Computed values

Calculations on Pb3SnTi2O9 (Cmm2) with PBEsol yield a unit-cell volume (30 atoms) of 388.8 Å³.